DFT results

Formula	Symmetry	System	Theory	Remark	Result	expt.
Ag2PbBi	P-6m2	-	DFT (r2SCAN)	-	density 10.26 g/cm³; cohesive energy 2.63 eV/atom; states at Fermi level 0.365 per eV per atom	-
Sr	No. 229	-	DFT-PBEsol	-	density 2.858 g/cm³; mean distance to the nearest neighbour 4.044 Å; lattice constant a 4.669 Å; mean distance from the Sr site to its 8 nearest neighbours 4.044 Å	density = 2.52 g/cm³ (γ, bcc, high-temperature phase, actual measurement temperature unclear), a = 4.85 Å (γ, cI2)
TaCaFeAu metallic glass (atomic ratio Ta:Ca:Fe:Au = 64:16:11:9)	-	-	DFT (r2SCAN)	a learned potential made the glass; the alloy has partly unmixed	density 12.1 g/cm³	-
La2SnOS4	No. 55	-	r2SCAN+rVV10	-	density 5.49 g/cm³; cohesive energy 5.45 eV/atom	-
Y4ZnGa3	Imm2	-	DFT (r2SCAN)	-	density 5.49 g/cm³; energy above competing phases 13 meV/atom; states at Fermi level 0.57 per eV per atom	-
CoZrCr metallic glass (atomic ratio Co:Zr:Cr = 73:20:7)	-	-	DFT (r2SCAN)	a learned potential made the glass	density 8.098 g/cm³; formation energy 0.022 eV/atom	-
Sc12Fe6Bi	Im-3	-	DFT (r2SCAN)	-	density 4.73 g/cm³	-
a-GeSe (atomic ratio Ge:Se = 26:74)	-	-	r2SCAN+rVV10	a learned potential made the glass	density 4.14 g/cm³	-
zinc-blende MgSe	F-43m	-	DFT-PBEsol	-	density 3.28 g/cm³; energy above competing phases 50 meV/atom	MgSe (rock salt, Fm-3m): density = 4.2 g/cm³
HfZrPt12In2	No. 139	-	DFT (r2SCAN)	-	density 18.23 g/cm³; mean distance to the nearest neighbour 2.816 Å; lattice constant a 5.688 Å; lattice constant c 16.00 Å; mean distance from the Pt site to its 12 nearest neighbours 2.839 Å	-
Pd2Ir2S5	No. 1	-	r2SCAN+rVV10	-	density 8.49 g/cm³; energy above competing phases 118 meV/atom; cohesive energy 4.76 eV/atom; states at Fermi level 0.21 per eV per atom	-
In2SnTe4	No. 111	-	r2SCAN+rVV10	elastically unstable	density 5.17 g/cm³	-
SiP2O7	No. 15	NM calculation	DFT (r2SCAN)	-	density 2.92 g/cm³; cohesive energy 5.63 eV/atom	SiP2O7 (AIII, monoclinic, P21/c): density = 3.046 g/cm³ (single crystal, X-ray density, X-ray diffraction)
V64AlSi31C32	No. 187	-	DFT (r2SCAN)	-	density 5.26 g/cm³; energy above competing phases 41 meV/atom; cohesive energy 5.98 eV/atom; states at Fermi level 0.49 per eV per atom	-
HoMgNi2As2	P63/mmc	-	DFT (r2SCAN)	-	density 7.63 g/cm³; energy above competing phases 31 meV/atom; states at Fermi level 0.40 per eV per atom	-
Pb3O5	No. 64	-	DFT (r2SCAN)	-	density 9.55 g/cm³	-